LiRa2AlS4 (P21/m)
functional: r2SCAN+rVV10
absolute value of eQV_zz/h at the aluminum nucleus: 1.17 MHz
Al NQR frequency ν_NQR (highest line): 0.317 MHz

Ba2Mg2Zn3 (C2/m)
functional: r2SCAN
elastic constant C44: 18.2 GPa
elastic constant C55: 13.1 GPa
elastic constant C66: 18.6 GPa
elastic constant C15: 7.5 GPa
elastic constant C25: -1.0 GPa
elastic constant C35: -5.0 GPa

non-crystalline 74SnO2-26ZnO (mol%)
functional: r2SCAN+rVV10
remark: a learned potential made the glass; this method failed its lab check; its conductivities tend to be low
Allen-Feldman thermal conductivity at 600 K: 0.942 W m-1 K-1

Ga6Al7 (C2/m)
functional: r2SCAN
ρλ figure of merit along the worst transport axis: 8.65 ×10⁻¹⁶ Ω m²

non-crystalline 24.2Ga2O3-42.2SnO2-33.5ZnO (mol%)
functional: r2SCAN+rVV10
remark: a learned potential made the glass
κ_min (Cahill-Pohl, 300 K): 1.0 W m-1 K-1
Cahill–Pohl κ_min in the high-temperature limit: 1.2 W m-1 K-1
longitudinal sound velocity vl: 5.42 km s⁻¹
transverse speed of sound: 2.81 km s⁻¹

cementite-type Cr3C(100), Cr-terminated, with C beneath
functional: r2SCAN
direction-averaged surface stress (tensile positive): 2.4 N/m

Sr2CaMoO6 (P2_1/c), H_{i} defect, in the growth that favours it most
functional: r2SCAN with HSE06 band edges
remark: further charges may be stable
formation energy at the VBM for charge state +1: -2.15 eV
formation energy at the VBM for charge state 0: 0.94 eV

NiAs-type TiS, -2.4% uniaxial strain along [1-100]
functional: vdW-DF2
frequency of the lowest Γ-point optical mode (negative values denote imaginary frequencies): 204.7 cm⁻¹

Ca4OS3 (Pmn2_1)
functional: r2SCAN
net magnetic moment μ: 0.00 μB per atom

BaSr2Zn2 (P4/mbm)
functional: r2SCAN
Vzz(Ba): 4.44 ×10²¹ V/m²
electric field gradient asymmetry η at the barium nucleus: 0.00
absolute value of eQV_zz/h at the barium nucleus: 25.3 MHz
Ba NQR frequency ν_NQR (highest line): 12.7 MHz
Vzz(Sr): 3.37 ×10²¹ V/m²
electric field gradient asymmetry η at the strontium nucleus: 0.12

CrNi12Ge3 (P4/mmm)
functional: r2SCAN
volume per atom: 11.0 Å³ per atom

LiFe(HPO3)2 (I-42d)
functional: HSE06
maximum absolute local magnetic moment on Fe (atomic-sphere integration): 4.10 μ_B

La6RuRh2Pt (R3)
functional: r2SCAN
elastic constant C11: 69.3 GPa
elastic constant C12: 40.0 GPa
elastic constant C13: 37.9 GPa
elastic constant C33: 74.4 GPa
elastic constant C44: 19.6 GPa
elastic constant C14: -0.5 GPa

SrScBi (I4/mmm)
functional: r2SCAN+rVV10
unscreened free-carrier plasma energy ħω_p: 2.12 eV
smallest principal value of unscreened ħω_p: 1.02 eV
energy of the lowest-lying plasmon: 12.11 eV
fraction of incident sunlight absorbed by an opaque specimen: 65 %
T_lum (film thickness 10 nm): 41 %
hyperbolic window width: 0.06 eV

monoclinic NiP2 (C2/c)
functional: PBE0
computed energy band gap: 1.79 eV
measured: optical gap 0.73 eV (298 K)

Ba2GdPuO6 (Fm-3m)
functional: r2SCAN+U
energy above the ground-state hull: 0.0 meV/atom
mass per unit volume: 7.62 g/cc

tetragonal Ba2TiSi2O8(100)/quartz-type AlAsO4(0001) junction
functional: r2SCAN+rVV10 with HSE06 band edges
valence band step from AlAsO4 to Ba2TiSi2O8: 0.21 eV
conduction band step from AlAsO4 to Ba2TiSi2O8: -0.16 eV

ordered Ga0.5Al0.5Sb (R3m), holes
functional: HSE06 with spin–orbit coupling
Seebeck coefficient α for a doping density of 1e+18/cm³ at 600 K: 506 uV/K
Seebeck coefficient α for a doping density of 1e+19/cm³ at 600 K: 311 uV/K
Seebeck coefficient α for a doping density of 1e+20/cm³ at 600 K: 140 uV/K
Seebeck coefficient α for a doping density of 1e+21/cm³ at 600 K: 51 uV/K

YPt2GaGe (P4/nmm)
functional: r2SCAN
Vzz(Y): 4.10 ×10²¹ V/m²
electric field gradient asymmetry η at the yttrium nucleus: 0.00
Vzz(Ga): -4.36 ×10²¹ V/m²
electric field gradient asymmetry η at the gallium nucleus: 0.00
absolute value of eQV_zz/h at the gallium nucleus: 18.0 MHz
Ga NQR frequency ν_NQR (highest line): 9.01 MHz

ordered Ga0.25Al0.75N (P-1), v_{Al}^{×} defect (site 2 of 3), 32-atom cell
functional: MS0
total spin moment ms of the cell: 3 μ_B
largest local magnetic moment (spin contribution): 0.368 μ_B

Fe4P5O13 (P-1)
functional: PBEsol
remark: not the ground state; doubtful: so small a gap may close between the k-points
computed energy band gap: 0.06 eV

Nb2Cr4C3 (P4/nmm)
functional: r2SCAN
largest site-resolved magnetic moment: 2.81 μ_B
saturation magnetisation μ_0M_s: 0.00 T
magnitude of the spin polarization at the Fermi level: 0.00 %

Nd6C3F2 (C2/m)
functional: HSE06
ΔEf: -1.18 eV atom⁻¹

rutile GeO2 (P42/mnm), S on O's site
functional: r2SCAN with HSE06 band edges
remark: further charges may be stable
zero-phonon line for electron capture in charge state +1: 2.21 eV
E_rel (e⁻ capture at q = +1): 0.87 eV
average phonon energy for electron capture in charge state +1: 75 meV
Eem (radiative e⁻ capture, initial charge +1): 1.33 eV

K4PaNb3O12 (Im-3m)
functional: HSE06
computed energy band gap: 3.45 eV

Ti2Fe2CoIrGa2 (P-4m2)
functional: r2SCAN
net magnetic moment μ: 0.00 μB per atom

ordered Mg1.25Cd0.75HfO4 (Pm)
functional: r2SCAN+U, scaled to measurement
r²SCAN+U emission energy Eem of Mn²⁺: 2.01 eV

Mg2Ir5GeB2 (P4/mbm)
functional: r2SCAN
absolute value of eQV_zz/h at the germanium nucleus: 44.1 MHz
Ge NQR frequency ν_NQR (highest line): 7.35 MHz
Vzz(B): 0.25 ×10²¹ V/m²
absolute value of eQV_zz/h at the boron nucleus: 0.249 MHz

ScMg6Zn6 (Immm)
functional: r2SCAN
remark: metallic, and in good metals electrons carry most of the heat
Pugh ratio (K/G): 1.39
P-wave velocity VP: 5.42 km s⁻¹
shear sound velocity: 3.29 km s⁻¹
mean sound speed: 3.63 km s⁻¹
Debye temperature θD: 414 K
κL,min: 0.98 W m-1 K-1

NiRh3Cd2(10-17) (R-3m), no spin
functional: r2SCAN
vacuum work function: 4.40 eV

CaBi2O4 (C2/c), Ca_{i} defect
functional: r2SCAN with HSE06 band edges
E_ZPL (hole capture, initial charge 0): 3.01 eV
Franck–Condon shift for hole capture at charge 0: 0.67 eV
average vibrational quantum for hole capture by a center of charge 0: 35 meV
emission peak energy for radiative hole capture in charge state 0: 2.34 eV

TlBa3US6 (R-3c)
functional: HSE06
computed Eg^dir: 2.14 eV